[r2SCAN+rVV10] NaTl3V2O6F2 in P-3m1: unit cell volume = 231.1 Å³, number of atoms in the cell = 14, volume per atom = 16.51 Å³
[PET-MAD-S 1.6 (machine-learned potential)] In4AlP2Sb3 in Imm2: unit cell volume (20 atoms) = 595.8 Å³